First-principles data

Formula & Space group & Functional & Result \\
\hline
ilmenite-type manganese metastannate & - & r²SCAN & unit cell volume (hexagonal axes) 360.6 Å³; number of formula units Z 6 \\
LiSbS2 & Cmc21 & r2SCAN+rVV10 & unit cell volume (16 atoms) 353.9 Å³; volume per atom 22.12 Å³ \\
Pt$_3$CuAl$_2$ & P3m1, trigonal & PET-OMat-S (machine-learned potential) & unit cell volume (Z = 1) 89.76 Å³ \\
Ca3Zn3In & C2/m & r²SCAN & unit cell volume 711.2 Å³; number of atoms in the cell 28 \\
NbZrCN & Pmm2, orthorhombic & PET-OMat-S (machine-learned potential) & unit cell volume 94.39 Å³; number of formula units Z 2 \\
alpha-ThSi2-type LaGe2 & I41/amd & HSE & unit cell volume (12 atoms) 287.4 Å³ \\
RhTa$_5$O$_{14}$ & P-1, triclinic & r2SCAN+rVV10 & unit cell volume (20 atoms) 231.6 Å³ \\
copper indium telluride & I-42d, tetragonal & DFT-LDA & unit cell volume (Z = 4) 454.5 Å³ \\
Ti$_3$MnCr$_4$ & Im-3m, cubic & GGA-PBEsol & unit cell volume 200.7 Å³; number of formula units Z 2 \\
Ba$_8$Sr$_3$CaN$_4$Bi$_4$ & I4/mmm, tetragonal & r²SCAN & unit cell volume 1279 Å³; number of formula units Z 2 \\
GdNi$_2$ & Fd-3m, cubic & r²SCAN & unit cell volume (24 atoms) 364.8 Å³ \\
Zn$_2$SnGeO$_6$ & R3, rhombohedral & SevenNet-l3i5 (machine-learned potential) & unit cell volume (hexagonal axes, 30 atoms) 325.6 Å³ \\